DFT results

Within DFT (PBEsol), trigonal RbGeSbBr<sub>6</sub> (P312, no. 149) is found to have a unit cell volume (Z = 1) of 337.5 Å³.
Within r2SCAN meta-GGA, orthorhombic SrZnIn<sub>2</sub> (Cmcm, no. 63) is found to have a unit cell volume of 415.7 Å³ and a number of atoms in the cell of 16.
Within r2SCAN meta-GGA, vanadium iron arsenide (VFeAs2) (Pmc2_1, No. 26) is found to have a unit cell volume of 118.6 Å³, a number of atoms in the cell of 8 and a volume per atom of 14.83 Å³.
rhombohedral Au<sub>2</sub>Pd<sub>2</sub>SnSb (R3m, no. 160) was studied in r2SCAN meta-GGA, where its unit cell volume (hexagonal axes, 18 atoms) equals 377.9 Å³.
Within r2SCAN meta-GGA, cubic HfAg<sub>3</sub>S<sub>4</sub> (P-43m, no. 215) is found to have a unit cell volume (8 atoms) of 228.0 Å³.
rhombohedral AgCu<sub>3</sub>O<sub>2</sub> (R-3m, no. 166) was studied in DFT (PBE), where its unit cell volume (hexagonal axes) equals 264.1 Å³ and its number of atoms in the cell equals 18.
Within r2SCAN meta-GGA, triclinic MgBeAl<sub>4</sub>Si<sub>2</sub>N<sub>8</sub> (P1, no. 1) is found to have a unit cell volume (Z = 1) of 158.7 Å³.
orthorhombic Ga<sub>2</sub>AlB<sub>2</sub>As<sub>5</sub> (Imm2, no. 44) was studied in DFT (PBEsol), where its unit cell volume (Z = 2) equals 374.2 Å³ and its volume per atom equals 18.71 Å³.
Within r2SCAN meta-GGA, monoclinic Be<sub>2</sub>Zn<sub>2</sub>Se<sub>3</sub>S (Cm, no. 8) is found to have a unit cell volume of 304.8 Å³, a number of formula units Z of 2 and a volume per atom of 19.05 Å³.
Within r2SCAN+U, monoclinic Ti<sub>3</sub>O<sub>5</sub> (C2/m, no. 12) is found to have a unit cell volume (16 atoms) of 178.7 Å³.
monoclinic Y<sub>5</sub>Ru<sub>2</sub> (C2/c, no. 15) was studied in r2SCAN+rVV10, where its unit cell volume (28 atoms) equals 719.9 Å³.
Within r2SCAN meta-GGA, trigonal MgCd<sub>7</sub>O<sub>8</sub> (P3m1, no. 156) is found to have a unit cell volume of 249.8 Å³, a number of formula units Z of 1 and a volume per atom of 15.61 Å³.